First-principles data

orthorhombic Ga3P2As in Imm2 by DFT (PBEsol) => unit-cell volume 251.0 Å³, number of formula units Z 2
tetragonal Sr2ZrTiO6 in I4/m by r2SCAN+rVV10 => unit cell volume (20 atoms) 255.9 Å³
Ba2ZrSnO6 in Fm-3m by rigid-ion Morse (force field) => unit cell volume (Z = 4) 575.8 Å³
AgZr2 in Cmmm by DFT (PBE) => cell volume (Z = 4) 251.9 Å³